Task: estimate the DFT-r2SCAN result for Bi2GdO4Cl (P4/mmm).
Answer: conventional cell volume 136.2 Å³, number of atoms in the cell 8 and volume per atom 17.02 Å³

Task: estimate the PET-OMat-S (machine-learned potential) result for Ti3NbSi8 (Pmm2).
Answer: conventional cell volume 174.6 Å³ and number of formula units Z 1

Q: What does r²SCAN+D3(BJ) give for Zr4N4BrClI2 (Fmm2)?
A: The conventional cell volume is 1080 Å³, the number of formula units Z is 4 and the volume per atom is 22.51 Å³.

Task: estimate the DFT-PBEsol result for InAlS2 (I4/mcm).
Answer: conventional cell volume 353.6 Å³ and number of atoms in the cell 16

Task: estimate the DFT-PBEsol result for LiAgB2S4 (I-4).
Answer: conventional cell volume 241.8 Å³ and number of formula units Z 2

Q: What does DFT-r2SCAN give for AcNbO4 (I41/a)?
A: The conventional cell volume is 367.2 Å³ and the number of atoms in the cell is 24.

Task: estimate the DFT-r2SCAN result for W2Fe3V3Zr2Hf2 (R3m).
Answer: conventional cell volume (hexagonal axes) 1166 Å³, number of atoms in the cell 72 and volume per atom 16.20 Å³

Q: What does r²SCAN+SOC give for Ga2TiTa5C2 (Amm2)?
A: The conventional cell volume is 289.2 Å³ and the number of formula units Z is 2.

Q: What does BLYP give for Zn3CdSe4 (R3m)?
A: The conventional cell volume (hexagonal axes) is 625.8 Å³ and the number of formula units Z is 3.

Task: estimate the r²SCAN+D4 result for HfAsTe (Immm).
Answer: conventional cell volume 267.4 Å³ and number of formula units Z 4

Q: What does DFT-r2SCAN give for CoTcTi2 (Fm-3m)?
A: The conventional cell volume (Z = 4) is 222.6 Å³.

Q: What does r²SCAN+rVV10 give for TaInF8 (P21/c)?
A: The conventional cell volume is 562.8 Å³, the number of formula units Z is 4 and the volume per atom is 14.07 Å³.